DFT results

Q: What does DFT-HSE06 give for monoclinic TiAs2O7 (#5)?
A: The volume of the unit cell (Z = 2) is 254.2 Å³.

Task: estimate the MACE-MPA-0 (machine-learned potential) result for monoclinic In5Ga3Bi8 (#12).
Answer: unit cell volume (32 atoms) 943.9 Å³ and volume per atom 29.50 Å³

Task: estimate the HSE03 result for orthorhombic TaTiZn4 (#47).
Answer: volume of the conventional unit cell 91.80 Å³, number of atoms in the cell 6 and volume per atom 15.30 Å³

Task: estimate the DFT-r2SCAN result for MnCo2Al (Fm-3m).
Answer: unit cell volume 181.4 Å³ and number of atoms in the cell 16

Task: estimate the DFT-r2SCAN result for orthorhombic La2Zn5Al (#63).
Answer: unit-cell volume 671.4 Å³, number of formula units Z 4 and volume per atom 20.98 Å³

Q: What does PET-MAD-S 1.6 (machine-learned potential) give for NaCaLuF6 (P3)?
A: The unit-cell volume is 106.0 Å³ and the number of formula units Z is 1.

Task: estimate the DFT-PBE result for hexagonal Ba3TiTe5 (#193).
Answer: unit cell volume 611.3 Å³ and number of atoms in the cell 18

Task: estimate the PET-OMAD-S (machine-learned potential) result for hexagonal RbI (#194).
Answer: unit cell volume (4 atoms) 193.7 Å³

Task: estimate the rigid-ion Morse (force field) result for TiSi2O6 (C222).
Answer: unit-cell volume (18 atoms) 279.3 Å³

Q: What does DFT-PBEsol give for monoclinic Cd2Hg2ZnSTe4 (#8)?
A: The unit cell volume is 617.0 Å³ and the number of formula units Z is 2.

Q: What does r2SCAN-L give for tetragonal AlPd6Te (#123)?
A: The unit cell volume is 127.5 Å³, the number of atoms in the cell is 8 and the volume per atom is 15.93 Å³.

Task: estimate the r2SCAN+rVV10 result for tetragonal RbNaTl2Cl8 (#82).
Answer: cell volume V 691.9 Å³ and number of atoms in the cell 24

Task: estimate the PET-OMat-S (machine-learned potential) result for monoclinic In3GaSb4 (#8).
Answer: unit cell volume 558.3 Å³, number of formula units Z 2 and volume per atom 34.89 Å³

Task: estimate the PET-OMat-S (machine-learned potential) result for orthorhombic Cu3AsS3Se (#40).
Answer: unit cell volume 622.4 Å³ and number of formula units Z 4

Task: estimate the r2SCAN+rVV10 result for monoclinic Y4AuPTe2 (#10).
Answer: cell volume (Z = 1) 213.1 Å³ and volume per atom 26.64 Å³

Q: What does DFT-PBEsol give for orthorhombic MgSeO4 (#63)?
A: The unit-cell volume is 293.0 Å³ and the number of atoms in the cell is 24.

Q: What does DFT-r2SCAN give for tetragonal TaZnGa (#91)?
A: The cell volume is 177.5 Å³ and the number of formula units Z is 4.

Q: What does PET-MAD-S 1.6 (machine-learned potential) give for monoclinic Ge4SeTe3 (#8)?
A: The conventional cell volume is 431.6 Å³ and the number of formula units Z is 2.

Task: estimate the PET-OMat-S (machine-learned potential) result for orthorhombic SrAgAl2Si (#44).
Answer: unit cell volume (Z = 2) 210.1 Å³ and volume per atom 21.01 Å³

Task: estimate the WC result for tetragonal SrHfPt (#129).
Answer: conventional cell volume 157.7 Å³ and number of formula units Z 2

Q: What does DFT-PBEsol give for tetragonal TiMo3Co8 (#115)?
A: The cell volume V (Z = 1) is 140.7 Å³.

Task: estimate the PET-OMat-S (machine-learned potential) result for C15b MgYNi4.
Answer: unit cell volume (24 atoms) 340.6 Å³

Task: estimate the DFT-r2SCAN result for hexagonal SrPtP (#194).
Answer: unit cell volume 132.0 Å³, number of formula units Z 2 and volume per atom 21.99 Å³

Q: What does TM give for rhombohedral Ca2Pt3Sb (#166)?
A: The unit-cell volume (hexagonal axes) is 352.4 Å³ and the number of formula units Z is 3.

Q: What does SG4 give for monoclinic Co3Cu2NiAl6 (#6)?
A: The cell volume V is 142.5 Å³, the number of formula units Z is 1 and the volume per atom is 11.88 Å³.

Q: What does SevenNet-0 (machine-learned potential) give for rhombohedral Ag3SO3F3 (#146)?
A: The unit cell volume (hexagonal axes, Z = 3) is 510.0 Å³.

Q: What does DFT-PBEsol give for tetragonal Ca2WSeO8 (#82)?
A: The unit cell volume is 302.3 Å³, the number of atoms in the cell is 24 and the volume per atom is 12.60 Å³.

Task: estimate the SevenNet-l3i5 (machine-learned potential) result for orthorhombic FeNi3B4 (#38) (remark: doubtful: it relaxed to a cell whose proportions differ from the given one's by over 8%).
Answer: volume of the unit cell (16 atoms) 130.2 Å³

Task: estimate the DFT-r2SCAN result for hexagonal Fe3Ru (#187).
Answer: conventional cell volume (4 atoms) 50.60 Å³

Task: estimate the DFT-r2SCAN result for rhombohedral Sc3HfTiN5 (#160).
Answer: unit cell volume (hexagonal axes) 329.7 Å³ and number of formula units Z 3

Task: estimate the SOGGA result for triclinic AgCdGaTe3 (#1).
Answer: conventional cell volume (6 atoms) 185.6 Å³

Task: estimate the DFT-PBE result for cubic Ta2MoHg (#225).
Answer: volume of the conventional unit cell 288.9 Å³, number of formula units Z 4 and volume per atom 18.06 Å³